DFT results

According to r2SCAN+U, SrLa2CoO6 in Cmcm has a volume per atom of 15.6 Å³/atom.